{"compound": "ZrTiO4", "space_group": "No. 88", "method": "PBEsol", "unit cell volume [Å³]": 254.8, "number of atoms in the cell": 24}
{"compound": "LaNiAs", "space_group": "I41md", "method": "MS-PBEl", "unit cell volume [Å³]": 244.1, "number of atoms in the cell": 12, "volume per atom [Å³]": 20.34}
{"compound": "Cu2MgSnTe4", "space_group": "No. 121", "method": "r2SCAN+rVV10", "unit cell volume (16 atoms) [Å³]": 472.3, "volume per atom [Å³]": 29.52}
{"compound": "ZrGe3As4", "space_group": "No. 166", "method": "r2SCAN", "unit cell volume (hexagonal axes) [Å³]": 488.9, "number of formula units Z": 3}
{"compound": "NbSe2F", "space_group": "No. 38", "method": "PET-MAD-S 1.6 (machine-learned potential)", "unit cell volume (16 atoms) [Å³]": 442.9}
{"compound": "TiSiC2", "space_group": "No. 186", "method": "PBE", "unit cell volume [Å³]": 94.58, "number of formula units Z": 2}
{"compound": "Hf3Ti2GeB8", "space_group": "No. 187", "method": "PBEsol", "unit cell volume [Å³]": 145.0, "number of atoms in the cell": 14}
{"compound": "TiTa2Ge3Si3", "space_group": "No. 5", "method": "r2SCAN", "unit cell volume [Å³]": 271.5, "number of formula units Z": 2}
{"compound": "Ca2Mg4Zn", "space_group": "No. 166", "method": "PET-MAD-S 1.6 (machine-learned potential)", "unit cell volume (hexagonal axes, Z = 3) [Å³]": 535.6, "volume per atom [Å³]": 25.50}
{"compound": "Mn3GaP", "space_group": "Pm-3m", "method": "PBE", "remark": "not the ground state", "unit cell volume [Å³]": 84.30, "number of atoms in the cell": 5}
{"compound": "Zr2MnCo6Sn3", "space_group": "Immm", "method": "PBEsol", "unit cell volume [Å³]": 342.7, "number of atoms in the cell": 24}
{"compound": "BaSr2O3", "space_group": "Immm", "method": "rigid-ion Morse (force field)", "unit cell volume (12 atoms) [Å³]": 219.1, "volume per atom [Å³]": 18.26}
{"compound": "Ba6AgS5", "space_group": "No. 164", "method": "r2SCAN+rVV10", "unit cell volume [Å³]": 402.6, "number of formula units Z": 1}
{"compound": "NaBaAlTeO6", "space_group": "No. 129", "method": "r2SCAN", "unit cell volume [Å³]": 243.8, "number of atoms in the cell": 20}
{"compound": "FeF3·2H2O", "space_group": "No. 12", "method": "HSE06+D3", "unit cell volume [Å³]": 196.6, "number of atoms in the cell": 20}
{"compound": "Ga3AsSb2", "space_group": "No. 44", "method": "PBEsol", "unit cell volume [Å³]": 319.5, "number of formula units Z": 2}